{"compound": "calcium silicon nitride (CaSiN2)", "space_group": "P212121, #19", "method": "r²SCAN+U ΔSCF, scaled to measurement", "est. lowest Eu(II) 4f-to-5d transition energy in absorption [eV]": 2.22}